[DFT (r2SCAN)] WRu₂Ir [Cmcm, no. 63], 193Ir Mössbauer parameters: isomer shift against Ir metal (Ir) = 1.12 mm/s
[MN15-L] TiAu₄ [C2/m, no. 12] (remark: doubtful: the average over energy may be far from the value at the Fermi level itself, and can even change the other way): density of states within about 0.4 eV of the Fermi level = 0.621 states/eV per atom